Calculated properties

formula & symmetry & method & result \\
\hline
Co$_2$Ni$_2$O$_5$ & Cm & r2SCAN+U & unit cell volume (36 atoms) 361.4 Å³ \\
filled skutterudite As$_{12}$LaRu$_4$ & - & PET-OMAD-S (machine-learned potential) & conventional cell volume (Z = 2) 614.3 Å³ \\
AsTi & P4/nmm & AM05 & conventional cell volume (4 atoms) 66.65 Å³ \\
CsMg4As3 & P4/mmm & PBEsol & volume of the unit cell 211.6 Å³; number of formula units Z 1 \\
TiNb3N4 & Pm-3m & r2SCAN & conventional cell volume (Z = 1) 83.68 Å³ \\
AuCu$_2$TaTe$_4$ & P$\bar{4}$2m & r2SCAN & cell volume 223.0 Å³; number of atoms in the cell 8 \\
TbH2Br & R-3m & r2SCAN+rVV10 & unit-cell volume (hexagonal axes) 376.3 Å³; number of atoms in the cell 24 \\
ordered Hf$_{0.5}$Ti$_{1.5}$NiSi$_2$ & Amm2 & MS-B86bl & unit cell volume (20 atoms) 285.4 Å³; volume per atom 14.27 Å³ \\